DFT results

[r2SCAN+rVV10] BaMg3GeBiI [P-3m1]: calculated Eg (freestanding monolayer) = 0.72 eV
[r2SCAN+D4] trigonal platinum ditelluride [P-3m1], orbitals: Pt Te: calculated Eg (freestanding monolayer) = 0.81 eV